First-principles data

Crystal; Space group; Case; Theory; Remark; Result
Sr2AgAu3Ga4; P-4m2; -; r²SCAN; -; "mean Bader charge on strontium atoms 1.44 e; mean Bader charge on silver atoms -0.43 e; mean Bader charge on gold atoms -1.17 e; mean Bader charge on gallium atoms 0.26 e"
Ir2TaIn; P4/mmm; -; r²SCAN; -; "mean Bader charge on iridium atoms -1.11 e; mean Bader charge on tantalum atoms 1.50 e; mean Bader charge on indium atoms 0.73 e"
monoclinic K₂NiN₂H₂; No. 12; start: HSE06; DFT (HSE06); -; bandgap of the HSE06 calculation used as input to G0W0 2.89 eV
tetragonal BaSr₃S₄; No. 123; -; r2SCAN+rVV10; -; "rms thermal displacement of Ba atoms parallel to c at 298 K 0.096 angstrom; 298 K rms displacement ⟨u_⊥c²⟩^(1/2) of barium atoms 0.088 angstrom; rms thermal displacement of Sr atoms parallel to c at 298 K 0.093 angstrom; 298 K rms displacement ⟨u_⊥c²⟩^(1/2) of strontium atoms 0.097 angstrom; rms thermal displacement of S atoms parallel to c at 298 K 0.098 angstrom; 298 K rms displacement ⟨u_⊥c²⟩^(1/2) of sulfur atoms 0.098 angstrom"
monoclinic Ba₃Al₂Ge₂; No. 12; -; r²SCAN; -; "reflectance at 450 nm 43 %; reflectance at 550 nm 40 %; reflectance at 633 nm 40 %; reflectance at 650 nm 39 %"
orthorhombic Ni₃Pt₃Al₂; No. 47; -; r²SCAN; -; "absolute local spin moment on Ni including SOC 0.55 Bohr magnetons; net μ_spin (SOC) 1.71 μB per formula unit"
InSb3Te6; P21/m; -; r2SCAN+rVV10; -; effective mass of electrons 0.18 mₑ
orthorhombic CsHPo; No. 38; -; r2SCAN+rVV10; -; volume 36 Å^3/atom
rhombohedral RbHoSe₂; No. 166; for T = 600 K; r2SCAN+rVV10; -; "κL along a in a single 100 nm grain 1.6 W/(m·K); lattice thermal conductivity κL of an individual 100 nm crystallite along the b axis 1.6 W/(m·K); κL along c in a single 100 nm grain 0.89 W/(m·K)"
tetragonal Sr₂Au₄GaAl₃; No. 115; -; r²SCAN; metallic, and in good metals electrons carry most of the heat; "Pugh's ratio B/G 2.91; speed of longitudinal sound waves 3.69 km/s; speed of sound (transverse waves) 1.79 km/s; mean sound speed 2.01 km/s; Debye temperature TD 216 K; lower limit of lattice thermal conductivity 0.53 W/(m·K)"
HfPt6Al; P4/mmm; -; r²SCAN; -; "elastic constant C11 339 GPa; elastic constant C12 196 GPa; elastic constant C13 203 GPa; elastic constant C33 341 GPa; elastic constant C44 122 GPa; elastic constant C66 119 GPa"
orthorhombic YSc₂RhIn₃Ge₂; No. 38; -; r²SCAN; -; "bare plasma frequency ωpl 2.68 eV; Fermi-surface rms average of vF 4.40 ×10⁵ m/s; interconnect figure of merit ρλ 31.0 ×10⁻¹⁶ Ω m²; smallest intraband plasma frequency 2.58 eV; maximum plasma energy ħω_p 2.84 eV; product of bulk resistivity and mean free path (ρ0λ) along the optimal axis 24.7 ×10⁻¹⁶ Ω m²"